{"formula": "RbCrI2F2", "sg": "P4/mmm", "xc": "r2SCAN+rVV10", "net moment [μB per atom]": 0.00}
{"formula": "ReO3", "sg": "P6_322", "xc": "DFT-PBE", "net moment [μB per atom]": 0.00}